When Ag₃As₂K₃ (I4̄3m) is calculated with DFT (r2SCAN), the magnetic moment is 0.00 μB/formula unit.

We ran r2SCAN+rVV10 on Ba₂CeCu₂Te₅ (C2/m) and found that its total magnetic moment per formula unit is 0.00 μB.